{"formula": "Mg5MnO6", "sg": "C2/m", "xc": "HSE06", "computed E_g (direct) [eV]": 4.26}
{"formula": "KMgPCl6", "sg": "P312, no. 149", "case": "+3.6% biaxial strain in the (10-10) plane", "xc": "SevenNet-0+D3(BJ) (machine-learned potential)", "volume [Å³/atom]": 28.4}